| formula | space group | system | method | remark | total (electronic + ionic) dielectric constant | expt. |
|---|---|---|---|---|---|---|
| Zn₃SSeTe | Cm, #8 | - | r²SCAN | - | 9.8 | - |
| InGa₂N₃ | Cmc2₁, #36 | - | r²SCAN | - | 11.1 | - |
| Li5Sc4TiIr4InSn5 | I-4 | - | r2SCANh | - | 29.3 | - |
| Ag₂CuPO₄ | P1, #1 | - | r²SCAN | - | 10.5 | - |
| NiAs₂O₄ | P4₂/mbc, #135 | - | r2SCAN+U and HSE06 | - | 8.1 | - |
| ordered BaSe₀.₈S₀.₂ | Immm, #71 | - | r2SCAN and r2SCAN+rVV10 | - | 12.2 | - |
| NaAcPb₂Se₄ | I4/mmm, #139 | - | PBEsol | doubtful | 75.9 | - |
| Al7P2As3Sb2 | R3m | - | PBEsol | doubtful | 12.0 | - |
| ordered Ba₂Si₀.₅Ge₀.₅O₂Se₂ | Pm, #6 | - | PBEsol | - | 12.5 | - |
| NaCu₂VSe₄ | P4̄2m, #111 | - | PBEsol | doubtful | 6.8 | - |
| ordered Sn₀.₅Si₀.₅HfO₄ | Cmmm, #65 | - | PBEsol | - | 19.0 | - |
| LaAgSe₂ | P2₁/c, #14 | - | r2SCAN and r2SCAN+rVV10 | - | 18.8 | - |
| ordered Sr₀.₅Ca₀.₅O | I4₁/amd, #141 | +3% [110] uniaxial strain | r2SCAN+D3(BJ)-ATM | - | 23.1 | - |
| TeO3 | P6322 | - | r²SCAN | - | 13.2 | - |
| SnHg₃S₄ | P4̄3m, #215 | - | PBEsol | doubtful | 19.3 | - |
| 4H-ZnS | P63mc | - | r2SCANh | - | 8.2 | ZnS (β, F-43m): static permittivity 8.3 |
| wurtzite BeS | - | - | r²SCAN | - | 7.0 | - |
| TeSO₄ | Cc, #9 | - | HSE06 | - | 15.7 | - |
| K₃SmAs₂S₈ | C2/c, #15 | - | r2SCAN and r2SCAN+rVV10 | - | 9.3 | - |
| AgMgGaF₆ | P3̄1c, #163 | - | r²SCAN | - | 5.6 | - |
| CrWF₆ | R3̄, #148 | - | r2SCAN+U and HSE06 | - | 5.0 | - |
| CdTe | - | - | HSEsol | - | 10.0 | static permittivity 10.2 (zincblende, 300 K) |
| Ta2Co2AlSb | I-42d | - | r²SCAN | - | 29.7 | - |
| zinc blende MnSe | F4̄3m, #216 | - | r2SCAN and HSE06 | - | 7.8 | MnSe (α, Fm-3m): static permittivity 22.6 (infrared reflectivity dispersion analysis) |
| AgIn₄GaSe₈ | P4̄2m, #111 | - | r2SCAN and r2SCAN+rVV10 | - | 11.0 | - |
| CuHgMn2O6 | P-1 | - | r2SCAN+U, with HSE06's ε∞ | - | 16.3 | - |
| Mg2Al2Te2S3 | P-3m1 | - | r2SCAN and r2SCAN+rVV10 | - | 10.9 | - |
| HgHfCl₆ | R3̄, #148 | +4.5% [0001] uniaxial strain | r2SCAN+D3(BJ)-ATM | - | 20.2 | - |
| Zr₃SnO₈ | I4̄2m, #121 | - | r²SCAN | - | 65.5 | - |
| ZrSiO₄ | I4₁/amd, #141 | - | BLYP | - | 13.9 | static permittivity 12 (zircon, ceramic, approximate value) |
| Ca₃In₂P₄ | Pnnm, #58 | - | r²SCAN | - | 19.4 | - |
| B-V2O5 | C2/c | - | r²SCAN | - | 91.2 | V2O5 (Pmmn): static permittivity 13.84 |